Task: estimate the anisotropic Eliashberg theory in r²SCAN result for tetragonal LiCuBe6Al (I41md, tetragonal).
Answer: superconducting temperature by anisotropic Eliashberg theory in r2SCAN 0.8 K

Q: What does anisotropic Eliashberg theory in r²SCAN give for cubic ScHf6N8 (Fm-3m, cubic)?
A: The superconducting temperature by anisotropic Eliashberg theory in r2SCAN is 1.1 K.